Calculated properties

Nb3Ru4Zn (R-3m)
functional: r²SCAN+SOC
cell volume V (hexagonal axes): 363.3 Å³
number of atoms in the cell: 24
volume per atom: 15.14 Å³

Hf2CSn MAX phase (P63/mmc)
functional: PET-MAD-S 1.6 (machine-learned potential)
cell volume (Z = 2): 138.7 Å³
volume per atom: 17.34 Å³

Zr3InC (Pm-3m)
functional: r²SCAN
volume of the unit cell (5 atoms): 95.28 Å³

L12 HfAl3 (Pm-3m)
functional: r²SCAN
unit cell volume: 67.00 Å³
number of formula units Z: 1

Th2Ru2Pb (P4/mbm)
functional: r²SCAN
cell volume: 228.1 Å³
number of formula units Z: 2

Ba3Zr2S7 (Cmcm)
functional: r²SCAN+rVV10
unit cell volume: 1272 Å³
number of atoms in the cell: 48

Rb3Ho2TmTe6 (C2/m)
functional: r²SCAN+rVV10
unit cell volume: 866.9 Å³
number of atoms in the cell: 24

MgCo6Ge6 (P6/mmm)
functional: r²SCAN
volume of the conventional unit cell: 166.1 Å³
number of atoms in the cell: 13

Ti3ZrO (Pm-3m)
functional: GGA-PBEsol
unit cell volume: 73.82 Å³
number of formula units Z: 1

Ti2Ru3Sb2 (R3m)
functional: r²SCAN+SOC
unit-cell volume (hexagonal axes, Z = 3): 352.6 Å³

Ru2O2F3 (C2/c)
functional: r²SCAN
unit cell volume: 310.8 Å³
number of atoms in the cell: 28

RuSi (P-6m2)
functional: GGA-PBEsol
unit cell volume (Z = 1): 26.14 Å³

Sc4RuCu2Zn (R-3m)
functional: r²SCAN+rVV10
unit-cell volume (hexagonal axes, 24 atoms): 407.6 Å³
volume per atom: 16.98 Å³

ZrIrGa2 (Cmcm)
functional: r²SCAN
volume of the conventional unit cell: 265.6 Å³
number of atoms in the cell: 16

Zn3P2S8 (P-4n2)
functional: r²SCAN0
cell volume V: 557.7 Å³
number of atoms in the cell: 26
volume per atom: 21.45 Å³

hexagonal LaBr3 (P6_3/m)
functional: r²SCAN+rVV10
unit-cell volume (8 atoms): 248.1 Å³